First-principles data

1. AlPd₂Cu (Fm-3m, cubic): DFT-PBEsol lowest optical-branch frequency at the BZ center (negative for an imaginary mode) 149.8 1/cm
2. Sr2Ni3IrGe4 (P-4m2): DFT-r2SCAN m(Ir) 0.07 Bohr magnetons
3. CsSrAsS₄ (P2₁/m, monoclinic): r²SCAN+rVV10 mean Cs Bader volume 38.4 Å^3, mean Sr Bader volume 19.0 Å^3, mean As Bader volume 13.8 Å^3, mean S Bader volume 33.3 Å^3
4. Ag₃Ni₃TeO₈ (C2/m, monoclinic): r²SCAN+U net spin moment μ_S from a spin-orbit calculation 1.27 μB per formula unit
5. LaPd₄GaAl₂ (R-3m, rhombohedral): DFT-r2SCAN lightness (L*) 81, CIELAB a* 7, CIELAB b* 16, C*_ab 18
6. La₃YBi₄ (Cmmm, orthorhombic), shear strain of +6.75% between the [100] and [001] directions: DFT-HSE06 lowest optical-branch frequency at the BZ center (negative for an imaginary mode) 43.41 1/cm
7. Al₂SSe₂ (I4₁md, tetragonal): DFT-HSE06 cell parameter a 6.975 angstrom, lattice parameter c 11.26 angstrom, mass density 2.958 g cm⁻³, average nearest-neighbour interatomic distance 2.286 angstrom, shortest S–neighbor distance in the first coordination shell 2.203 angstrom, maximum first-shell bond length around sulfur 2.203 angstrom
8. Heusler Ru₂TaGa, (111) face: DFT-r2SCAN surface energy γ 3.19 J m⁻²
9. SrCaCuO₃ (C2/m, monoclinic): DFT-r2SCAN F_vib(50 K) 52 meV atom⁻¹, F_vib(100 K) 51 meV atom⁻¹, F_vib(200 K) 41 meV atom⁻¹, F_vib(298 K) 22 meV atom⁻¹, F_vib(600 K) -76 meV atom⁻¹, F_vib(1000 K) -262 meV atom⁻¹
10. La2Si2O7 (P1), O vacancy, site 1a at 0.64 0.04 0.01: DD-RSH-CAM (+2/0) thermodynamic transition level above the valence band edge 4.97 eV, (+2/0) thermodynamic transition level below the conduction band edge 2.90 eV, (0/−1) thermodynamic transition level above the valence band edge 7.02 eV, (0/−1) thermodynamic transition level below the conduction band edge 0.85 eV
11. LaPd₂Si (Pnma, orthorhombic): DFT-r2SCAN reflectance at a wavelength of 450 nm 44 %, reflectance at a wavelength of 550 nm 50 %, reflectance at a wavelength of 633 nm 53 %, reflectance at a wavelength of 650 nm 54 %
12. TaV4W3 (Pmmm): DFT-r2SCAN average QTAIM charge of Ta 0.02 e, average QTAIM charge of V 0.63 e, average QTAIM charge of W -0.85 e
13. Cr3Si-type Nb₃Rh, biaxially strained by +1.5% in the (001) plane: DFT-PBEsol lowest optical-branch frequency at the BZ center (negative for an imaginary mode) 99.82 1/cm
14. MnRu2Al (R-3m): DFT-HSE06 density of states within about 0.4 eV of the Fermi energy 0.485 states/eV per atom, highest spin moment of any atom 3.648 Bohr magnetons
15. MnCoRuSb (F-43m, cubic): DFT-r2SCAN σ_abs/V for a small spherical nanoparticle in water at λ = 400–700 nm 9.0 μm²/μm³, σ_abs/V for a small spherical nanoparticle in water at λ = 700–1350 nm 6.1 μm²/μm³
16. FeGeOS (Pca2₁, orthorhombic), at a temperature of 300 K: DFT-r2SCAN heat-carrier mean free path (median) 19 nm, median phonon group velocity (heat-carrying modes) 1.9 km s⁻¹, κ-weighted median phonon relaxation time 9.4 ps